- MgB₁₂C₂ [Imma, No. 74], Al-for-C substitution, in the growth environment that most promotes this defect: r2SCAN with HSE06 band edges formation energy E_f of the defect with charge +3 for a Fermi level at the top of the valence band 1.71 eV, formation energy E_f of the defect with charge +2 for a Fermi level at the top of the valence band 2.15 eV, formation energy E_f of the defect with charge +1 for a Fermi level at the top of the valence band 2.94 eV, formation energy E_f of the defect with charge -1 for a Fermi level at the top of the valence band 6.26 eV
- copper cadmium germanium selenide [Pmn2₁, No. 31], vacancy on the Cu sublattice, in the growth environment that most promotes this defect: r2SCAN with HSE06 band edges formation energy E_f of the defect with charge 0 for a Fermi level at the top of the valence band 0.63 eV, formation energy E_f of the defect with charge -1 for a Fermi level at the top of the valence band 0.68 eV
- zinc-blende aluminium arsenide [F-43m, No. 216], Ti-for-Al substitution, in the growth environment that most promotes this defect: r2SCAN with HSE06 band edges formation energy E_f of the defect with charge +1 for a Fermi level at the top of the valence band 0.71 eV, formation energy E_f of the defect with charge 0 for a Fermi level at the top of the valence band 1.72 eV, formation energy E_f of the defect with charge -1 for a Fermi level at the top of the valence band 3.53 eV
- Sm2Ti2O5S2 [I4/mmm], Zr on Sm's site, in the growth that favours it most: r2SCAN with HSE06 band edges formation energy E_f of the defect with charge +1 for a Fermi level at the top of the valence band -1.33 eV, formation energy E_f of the defect with charge 0 for a Fermi level at the top of the valence band 0.63 eV
- TiBa₂S₄ [Pnma, No. 62], Cl-for-S substitution, 4c position, (x, y, z) = (0.02, 0.25, 0.91), growth chemical potentials minimizing the defect's E_form: r2SCAN+rVV10 with HSE06 band edges (remark: further charges may be stable) formation energy E_f of the defect with charge +1 for a Fermi level at the top of the valence band -0.90 eV, formation energy E_f of the defect with charge 0 for a Fermi level at the top of the valence band 1.35 eV
- LiTaF6 [R-3], Li vacancy, in the growth that favours it most: r2SCAN with HSE06 band edges formation energy E_f of the defect with charge +1 for a Fermi level at the top of the valence band 1.32 eV, formation energy E_f of the defect with charge 0 for a Fermi level at the top of the valence band 2.61 eV, formation energy E_f of the defect with charge -1 for a Fermi level at the top of the valence band 4.15 eV
- Ta3O6N [Cm], N vacancy, site 2a at 0.94 0 0.79, in the growth that favours it most: r2SCAN with HSE06 band edges (remark: further charges may be stable; By its imaginary polar vibration the perfect crystal would distort at 0 K, and these numbers are for the undistorted form) formation energy E_f of the defect with charge +3 for a Fermi level at the top of the valence band -6.02 eV, formation energy E_f of the defect with charge +2 for a Fermi level at the top of the valence band -3.53 eV, formation energy E_f of the defect with charge +1 for a Fermi level at the top of the valence band -0.79 eV
- Ba6SrZr(BO3)6 [R-3], O vacancy, site 18f at 0.01 0.26 0.2, in the growth that favours it most: r2SCAN with HSE06 band edges formation energy E_f of the defect with charge +2 for a Fermi level at the top of the valence band -5.42 eV, formation energy E_f of the defect with charge +1 for a Fermi level at the top of the valence band -1.26 eV, formation energy E_f of the defect with charge 0 for a Fermi level at the top of the valence band 2.00 eV, formation energy E_f of the defect with charge -1 for a Fermi level at the top of the valence band 7.33 eV
- Ti₅Pb₅O₁₄ [P1, No. 1], vacancy on the Ti sublattice, Wyckoff 1a (0.62, 0.96, 0.8), at the chemical potential limit that most favors the defect: r2SCAN with HSE06 band edges (remark: further charges may be stable; Its formation energy is below zero at every Fermi level, so either the crystal takes up this defect in bulk, or a competing phase that would limit it isn't listed) formation energy E_f of the defect with charge +2 for a Fermi level at the top of the valence band -3.78 eV, formation energy E_f of the defect with charge 0 for a Fermi level at the top of the valence band -2.72 eV, formation energy E_f of the defect with charge -2 for a Fermi level at the top of the valence band -1.21 eV
- SrBi6O4(PO4)4 [P-1], Li on Sr's site, in the growth that favours it most: r2SCAN with HSE06 band edges (remark: further charges may be stable) formation energy E_f of the defect with charge 0 for a Fermi level at the top of the valence band 1.41 eV, formation energy E_f of the defect with charge -1 for a Fermi level at the top of the valence band 2.24 eV
- BaSb₂B₂O₇ [R32, No. 155], Si-for-B substitution, in the growth environment that most promotes this defect: r2SCAN with HSE06 band edges formation energy E_f of the defect with charge +1 for a Fermi level at the top of the valence band -1.59 eV
- Bi₄Au₃Sm₃ [I-43d, No. 220], vacancy on the Au sublattice, in the growth environment that most promotes this defect: r2SCAN+rVV10 with HSE06 band edges formation energy E_f of the defect with charge 0 for a Fermi level at the top of the valence band 0.82 eV, formation energy E_f of the defect with charge -1 for a Fermi level at the top of the valence band 0.83 eV
- Ba3Zr2O7 [I4/mmm], F on O's site, site 4e at 0 0 0.31, in the growth that favours it most: r2SCAN with HSE06 band edges (remark: further charges may be stable) formation energy E_f of the defect with charge +1 for a Fermi level at the top of the valence band -3.64 eV, formation energy E_f of the defect with charge 0 for a Fermi level at the top of the valence band 1.04 eV
- silver sesquioxide [Fdd2, No. 43], interstitial O, assuming phase equilibrium with the bulk decomposition products: r2SCAN with HSE06 band edges (remark: further charges may be stable) formation energy E_f of the defect with charge 0 for a Fermi level at the top of the valence band 1.18 eV
- Li₂PtI₆O₁₈ [P3, No. 143], interstitial H atom, assuming phase equilibrium with the bulk decomposition products: r2SCAN with HSE06 band edges (remark: further charges may be stable) formation energy E_f of the defect with charge +1 for a Fermi level at the top of the valence band -1.00 eV, formation energy E_f of the defect with charge 0 for a Fermi level at the top of the valence band 1.31 eV, formation energy E_f of the defect with charge -1 for a Fermi level at the top of the valence band 4.00 eV
- Er₃NdS₆ [P2₁/m, No. 11], Zr-for-Nd substitution, in the growth environment that most promotes this defect: r2SCAN with HSE06 band edges (remark: further charges may be stable) formation energy E_f of the defect with charge +2 for a Fermi level at the top of the valence band -0.07 eV, formation energy E_f of the defect with charge +1 for a Fermi level at the top of the valence band -0.55 eV, formation energy E_f of the defect with charge 0 for a Fermi level at the top of the valence band 0.92 eV
- chalcopyrite copper thiogallate, Ga-on-S antisite, in the growth environment that most promotes this defect: r2SCAN with HSE06 band edges formation energy E_f of the defect with charge +2 for a Fermi level at the top of the valence band 1.81 eV, formation energy E_f of the defect with charge +1 for a Fermi level at the top of the valence band 1.31 eV, formation energy E_f of the defect with charge 0 for a Fermi level at the top of the valence band 2.30 eV, formation energy E_f of the defect with charge -1 for a Fermi level at the top of the valence band 3.89 eV, formation energy E_f of the defect with charge -2 for a Fermi level at the top of the valence band 6.29 eV
- Sr3Si2As4 [C2/c], C on As's site, site 8f at 0.25 0.2 0.28, in the growth that favours it most: r2SCAN+rVV10 with HSE06 band edges (remark: further charges may be stable) formation energy E_f of the defect with charge 0 for a Fermi level at the top of the valence band 3.27 eV, formation energy E_f of the defect with charge -1 for a Fermi level at the top of the valence band 3.70 eV
- Al₂Ru₃Si₃ [P-1, No. 2], vanadium-for-Ru substitution, most favourable growth environment for this defect, position 2i, (x, y, z) = (0.04, 0.29, 0.42): r2SCAN with HSE06 band edges (remark: further charges may be stable) formation energy E_f of the defect with charge -2 for a Fermi level at the top of the valence band 1.17 eV, formation energy E_f of the defect with charge -3 for a Fermi level at the top of the valence band 1.49 eV
- GeSiSe₃ [C2/m, No. 12], Se-on-Si antisite, in the growth environment that most promotes this defect: r2SCAN+rVV10 with HSE06 band edges (remark: further charges may be stable) formation energy E_f of the defect with charge 0 for a Fermi level at the top of the valence band 2.51 eV, formation energy E_f of the defect with charge -1 for a Fermi level at the top of the valence band 2.96 eV, formation energy E_f of the defect with charge -2 for a Fermi level at the top of the valence band 3.67 eV
- yttrium cyanamide [R-3c, No. 167], S-for-N substitution, assuming phase equilibrium with the bulk decomposition products: r2SCAN with HSE06 band edges formation energy E_f of the defect with charge +1 for a Fermi level at the top of the valence band 0.19 eV, formation energy E_f of the defect with charge 0 for a Fermi level at the top of the valence band 3.48 eV, formation energy E_f of the defect with charge -1 for a Fermi level at the top of the valence band 6.32 eV, formation energy E_f of the defect with charge -2 for a Fermi level at the top of the valence band 11.08 eV, formation energy E_f of the defect with charge -3 for a Fermi level at the top of the valence band 16.75 eV
- ZnSr₂O₃ [Pnma, No. 62], vacancy on the Sr sublattice, 4c position, (x, y, z) = (0.22, 0.25, 0.95), growth chemical potentials minimizing the defect's E_form: r2SCAN with HSE06 band edges formation energy E_f of the defect with charge +2 for a Fermi level at the top of the valence band 3.32 eV, formation energy E_f of the defect with charge +1 for a Fermi level at the top of the valence band 3.63 eV, formation energy E_f of the defect with charge -1 for a Fermi level at the top of the valence band 4.36 eV, formation energy E_f of the defect with charge -2 for a Fermi level at the top of the valence band 5.59 eV
- AuAgTeSe₃ [P2₁/m, No. 11], Br-for-Se substitution, 4f (0.06, 0.01, 0.29), growth limit minimizing the defect's ΔHf: r2SCAN+rVV10 with HSE06 band edges (remark: further charges may be stable) formation energy E_f of the defect with charge +1 for a Fermi level at the top of the valence band 1.32 eV, formation energy E_f of the defect with charge 0 for a Fermi level at the top of the valence band 1.52 eV
- tungstia [P2₁/c, No. 14], interstitial C atom, in the growth environment that most promotes this defect: r2SCAN with HSE06 band edges (remark: further charges may be stable) formation energy E_f of the defect with charge +4 for a Fermi level at the top of the valence band -8.84 eV